Computed values

Formula & Symmetry & Functional & Result \\
\hline
Bi3Te3Cl2F & P31m & r2SCAN+rVV10 & total spin moment 0.00 μB per formula unit \\
Ir3Si4 & Pnma & DFT-r2SCAN & total spin moment 0.00 μB per formula unit \\
La4Ni2GaSi3BrF & R3m & r2SCAN+rVV10 & total spin moment per formula unit 0.00 μB \\
LaMnC2 & Amm2 & DFT-r2SCAN & net magnetic moment 2.33 μB per formula unit \\
SrCu3O4 & Cmmm & WC & total spin moment per formula unit 0.06 μB \\
RbCuBr2Cl3 & C2/c & r2SCAN+rVV10 & total spin moment 0.00 μB per formula unit \\
Li2B2Se5 & Cmcm & HSE06+D3 & magnetic moment 0.00 μB/formula unit \\
SrGeRuO6 & P-31c & DFT-r2SCAN & net magnetic moment 0.00 μB per formula unit \\
MoReN & P-6m2 & DFT-r2SCAN & magnetic moment 0.00 μB/formula unit \\
Rb2PdCl3F & Amm2 & optB86b-vdW & net magnetic moment 0.00 μB/formula unit \\
CrOF & Pmn21 & r2SCAN+U+rVV10 & total spin moment per formula unit 0.00 μB \\
BaSi2 & P21/m & LAK & magnetic moment per formula unit 0.00 μB \\